r2SCAN+rVV10 gives Ag2MoO4 [Pnma] a magnetic moment of 0.00 μB/formula unit. DFT (r2SCAN) gives Ni3PtN [Pm-3m, no. 221] a net magnetic moment per formula unit of 1.56 μB. BEEF-vdW predicts that TiMnRhCo [F-43m, no. 216] has a total spin moment of 4.84 μB/formula unit. DFT (r2SCAN) predicts that Fe5Ni6Si [C2/m, no. 12] has a net moment of 17.88 μB/formula unit. optB86b-vdW gives BiInS [C2/m, no. 12] a magnetic moment per formula unit of 0.00 μB. r2SCAN+rVV10 predicts that Rb2PuBr6 [Fm-3m] has a total magnetic moment per formula unit of 0.00 μB. hybrid DFT (HSE06) predicts that nickel trifluoride [P312, no. 149] has a net magnetic moment of 0.00 μB per formula unit. DFT (r2SCAN) gives Sc2Hf14Ga5C10Br [P63/mmc, no. 194] a net moment of 0.00 μB/formula unit.